First-principles data

According to r2SCAN, averaged at 300 K, over all directions, ZnIn2SiN4 (Pc) has a mean hole effective mass m_h* of 1.22 m_0.